DFT results

Compound, Symmetry, System, Theory, Remark, Result
NiIr2Sn4, No. 166, -, r2SCAN meta-GGA, -, cell volume per atom 20 Å3/atom
La4PtTeSe2, No. 10, -, r2SCAN+rVV10, -, ħω_p 2.46 eV; √⟨v_F²⟩ 3.30 ×10⁵ m/s; ρλ 29.2 ×10⁻¹⁶ Ω m²; minimum unscreened plasma frequency 1.81 eV; highest plasma frequency ωp in any direction 2.82 eV; resistivity × MFP along the best axis 23.0 ×10⁻¹⁶ Ω m²
MgNiZn4, Pmma, -, r2SCAN meta-GGA, -, reflectance dip wavelength 630 nm; reflectance at the local minimum of the reflection spectrum 59 %
LuBi3O6, No. 148, -, r2SCAN meta-GGA, -, main component Vzz of the EFG tensor at Bi 36.5 ×10²¹ V/m²; EFG asymmetry (Bi) 0.95; magnitude of CQ(Bi) 372 MHz; highest ν_NQR(Bi) 57.2 MHz
Co4IrS8, C2/m, -, r2SCAN meta-GGA, -, bulk modulus B 100 GPa
ScAl5N6, No. 157, -, PET-OMAD-S (machine-learned potential), -, E_f -1.5 eV/atom
CaRhAl5, No. 123, -, r2SCAN meta-GGA, -, cell volume per atom 18 Å3/atom
La4As2PS, No. 10, -, r2SCAN+rVV10, -, imaginary part of the interband dielectric function at 3 eV 6.8; imaginary part of the interband dielectric function at 5 eV 7.5
Ti5B6, No. 65, -, r2SCAN meta-GGA, without LO-TO splitting, highest phonon wavenumber at q = 0 (without LO–TO splitting) 839 1/cm
HfZr2Ge(211), No. 86, -, DFT (PBEsol), -, specific surface energy 2.0 J/m2
P6/mmm NbAu2(11-20) on Pnma MoO3(100), -, -, r2SCAN+rVV10, this method failed a lab check: work of separation, work per unit area to separate the interface into two free surfaces 1.41 J/m2
Sr0.886Ba0.114O2, I4/mmm, random alloy, r2SCAN meta-GGA, "The cell didn't keep the structure that is given, since the atoms of one kind of site moved 0.15 Å together, so its values are those of a distorted form", E_mix 1.2 meV per atom; ΔH_mix/[x(1 − x)] 0.035 eV per shared site; crystal density 4.71 g cm⁻³; unit-cell volume increase over the Vegard value 3.5 %
CoNbP glass (atomic ratio Co:Nb:P = 79:10:11), -, -, r2SCAN meta-GGA, a learned potential made the glass, harmonic specific heat at 100 K 0.228 J g⁻¹ K⁻¹; harmonic specific heat at 150 K 0.307 J g⁻¹ K⁻¹; harmonic specific heat at 200 K 0.348 J g⁻¹ K⁻¹; harmonic specific heat at 250 K 0.371 J g⁻¹ K⁻¹; harmonic specific heat at 300 K 0.385 J g⁻¹ K⁻¹; harmonic specific heat at 400 K 0.400 J g⁻¹ K⁻¹
ZnCdMnNbO6, No. 1, spins antiparallel between neighbouring (100) planes, r2SCAN+rVV10, doubtful: it includes the strain energy of another functional's geometry, E − EFM (FM-initialized reference) -2.62 meV per Mn atom
Ba2HfOS3, Immm, -, optB88-vdW, -, CBM effective mass 0.58 mₑ
Hf3WN6, No. 206, -, r2SCANh, -, magnetic moment 0.0 μ_B/atom